We ran DFT-r2SCAN on Zn<sub>4</sub>Ag<sub>7</sub>Cu (space group P-1) and found that its average atomic basin volume of copper from Bader analysis is 13.2 Å³, its average atomic basin volume of silver from Bader analysis is 17.3 Å³ and its average atomic basin volume of zinc from Bader analysis is 13.4 Å³.
We ran r2SCAN+rVV10 on C8H22Al2F2N2O8P2 (space group P-1) and found that its average atomic basin volume of nitrogen from Bader analysis is 10.1 Å³, its average atomic basin volume of hydrogen from Bader analysis is 5.8 Å³, its average atomic basin volume of aluminum from Bader analysis is 3.5 Å³, its average atomic basin volume of carbon from Bader analysis is 8.6 Å³, its average atomic basin volume of phosphorus from Bader analysis is 2.7 Å³ and its average atomic basin volume of oxygen from Bader analysis is 18.1 Å³.
We ran r2SCAN+rVV10 on CH<sub>3</sub>ClN<sub>4</sub>O<sub>4</sub> (space group P2<sub>1</sub>/c) and found that its average atomic basin volume of carbon from Bader analysis is 7.3 Å³, its average atomic basin volume of hydrogen from Bader analysis is 2.9 Å³, its average atomic basin volume of nitrogen from Bader analysis is 12.1 Å³, its average atomic basin volume of chlorine from Bader analysis is 5.3 Å³ and its average atomic basin volume of oxygen from Bader analysis is 15.6 Å³.
We ran r2SCAN+rVV10 on Bi<sub>3</sub>In<sub>8</sub> (space group C2/m) and found that its average atomic basin volume of indium from Bader analysis is 26.2 Å³ and its average atomic basin volume of bismuth from Bader analysis is 32.2 Å³.
When AgCs<sub>2</sub>At<sub>5</sub> (space group Fmmm) is calculated with r2SCAN+rVV10, the average atomic basin volume of cesium from Bader analysis is 41.4 Å³, the average atomic basin volume of silver from Bader analysis is 29.2 Å³ and the average atomic basin volume of astatine from Bader analysis is 55.7 Å³.
When Pt2CoGe (space group Fmmm) is calculated with DFT-r2SCAN, the average atomic basin volume of platinum from Bader analysis is 17.2 Å³, the average atomic basin volume of cobalt from Bader analysis is 10.4 Å³ and the average atomic basin volume of germanium from Bader analysis is 11.6 Å³.
We ran DFT-r2SCAN on Bi<sub>2</sub>Sc<sub>4</sub>PSe (space group P2/m) and found that its average atomic basin volume of scandium from Bader analysis is 11.9 Å³, its average atomic basin volume of bismuth from Bader analysis is 38.0 Å³, its average atomic basin volume of phosphorus from Bader analysis is 30.4 Å³ and its average atomic basin volume of selenium from Bader analysis is 30.6 Å³.
When zinc tellurite (space group Pbca) is calculated with DFT-r2SCAN, the average atomic basin volume of zinc from Bader analysis is 10.2 Å³, the average atomic basin volume of tellurium from Bader analysis is 18.6 Å³ and the average atomic basin volume of oxygen from Bader analysis is 14.4 Å³.
We ran DFT-r2SCAN on RuFeY (space group Imma) and found that its average atomic basin volume of yttrium from Bader analysis is 14.8 Å³, its average atomic basin volume of iron from Bader analysis is 15.5 Å³ and its average atomic basin volume of ruthenium from Bader analysis is 21.6 Å³.
When Zn<sub>3</sub>PtIr<sub>2</sub>La<sub>3</sub> (space group P-62m) is calculated with DFT-r2SCAN, the average atomic basin volume of lanthanum from Bader analysis is 20.8 Å³, the average atomic basin volume of iridium from Bader analysis is 26.7 Å³, the average atomic basin volume of platinum from Bader analysis is 25.3 Å³ and the average atomic basin volume of zinc from Bader analysis is 16.2 Å³.
When Sr3MoO6 (space group C2/m) is calculated with DFT-r2SCAN, the average atomic basin volume of strontium from Bader analysis is 16.9 Å³, the average atomic basin volume of molybdenum from Bader analysis is 8.4 Å³ and the average atomic basin volume of oxygen from Bader analysis is 14.8 Å³.
When InMgYSr (space group P4mm) is calculated with DFT-r2SCAN, the average atomic basin volume of strontium from Bader analysis is 23.0 Å³, the average atomic basin volume of yttrium from Bader analysis is 21.8 Å³, the average atomic basin volume of magnesium from Bader analysis is 33.9 Å³ and the average atomic basin volume of indium from Bader analysis is 43.8 Å³.
We ran r2SCAN+U on PtMnSbO<sub>6</sub> (space group C2/c) and found that its average atomic basin volume of manganese from Bader analysis is 8.5 Å³, its average atomic basin volume of platinum from Bader analysis is 12.2 Å³, its average atomic basin volume of antimony from Bader analysis is 9.0 Å³ and its average atomic basin volume of oxygen from Bader analysis is 11.7 Å³.
We ran DFT-r2SCAN on MgRb<sub>4</sub>H<sub>6</sub> (space group P4/mnc) and found that its average atomic basin volume of rubidium from Bader analysis is 30.4 Å³, its average atomic basin volume of magnesium from Bader analysis is 6.2 Å³ and its average atomic basin volume of hydrogen from Bader analysis is 18.3 Å³.
When GaCs<sub>3</sub>Ge<sub>2</sub>O<sub>7</sub> (space group C2/c) is calculated with DFT-r2SCAN, the average atomic basin volume of cesium from Bader analysis is 35.6 Å³, the average atomic basin volume of gallium from Bader analysis is 8.6 Å³, the average atomic basin volume of germanium from Bader analysis is 8.0 Å³ and the average atomic basin volume of oxygen from Bader analysis is 17.6 Å³.
When NiCuAl (space group Cmcm) is calculated with DFT-r2SCAN, the average atomic basin volume of nickel from Bader analysis is 16.1 Å³, the average atomic basin volume of copper from Bader analysis is 13.0 Å³ and the average atomic basin volume of aluminum from Bader analysis is 5.9 Å³.
When Sr2SnSe3 (space group C2/c) is calculated with r2SCAN+rVV10, the average atomic basin volume of strontium from Bader analysis is 19.4 Å³, the average atomic basin volume of tin from Bader analysis is 25.4 Å³ and the average atomic basin volume of selenium from Bader analysis is 37.9 Å³.
We ran DFT-r2SCAN on Rh<sub>4</sub>Ni<sub>3</sub>V<sub>2</sub> (space group C2/m) and found that its average atomic basin volume of vanadium from Bader analysis is 9.1 Å³, its average atomic basin volume of nickel from Bader analysis is 11.2 Å³ and its average atomic basin volume of rhodium from Bader analysis is 15.3 Å³.
We ran DFT-r2SCAN on Mg<sub>5</sub>Rb<sub>2</sub>P<sub>4</sub> (space group Cmcm) and found that its average atomic basin volume of rubidium from Bader analysis is 26.5 Å³, its average atomic basin volume of magnesium from Bader analysis is 6.8 Å³ and its average atomic basin volume of phosphorus from Bader analysis is 42.7 Å³.
When Zr<sub>4</sub>BN<sub>2</sub> (space group Cmcm) is calculated with DFT-r2SCAN, the average atomic basin volume of zirconium from Bader analysis is 14.1 Å³, the average atomic basin volume of boron from Bader analysis is 18.2 Å³ and the average atomic basin volume of nitrogen from Bader analysis is 12.6 Å³.
When NbZr<sub>5</sub>N<sub>6</sub> (space group C2/m) is calculated with DFT-r2SCAN, the average atomic basin volume of zirconium from Bader analysis is 11.2 Å³, the average atomic basin volume of niobium from Bader analysis is 12.8 Å³ and the average atomic basin volume of nitrogen from Bader analysis is 12.2 Å³.
When MgV<sub>2</sub>P<sub>2</sub>O<sub>10</sub>H<sub>2</sub> (space group P-1) is calculated with r2SCAN+U, the average atomic basin volume of magnesium from Bader analysis is 4.6 Å³, the average atomic basin volume of vanadium from Bader analysis is 8.0 Å³, the average atomic basin volume of hydrogen from Bader analysis is 1.9 Å³, the average atomic basin volume of phosphorus from Bader analysis is 2.8 Å³ and the average atomic basin volume of oxygen from Bader analysis is 14.7 Å³.
We ran r2SCAN+rVV10 on K<sub>6</sub>Cl<sub>5</sub>F (space group C2/m) and found that its average atomic basin volume of potassium from Bader analysis is 21.1 Å³, its average atomic basin volume of chlorine from Bader analysis is 37.8 Å³ and its average atomic basin volume of fluorine from Bader analysis is 22.2 Å³.
When ordered Mg<sub>0.2</sub>Cd<sub>0.8</sub>O (space group I4/mmm) is calculated with DFT-r2SCAN, the average atomic basin volume of magnesium from Bader analysis is 5.3 Å³, the average atomic basin volume of cadmium from Bader analysis is 13.6 Å³ and the average atomic basin volume of oxygen from Bader analysis is 12.9 Å³.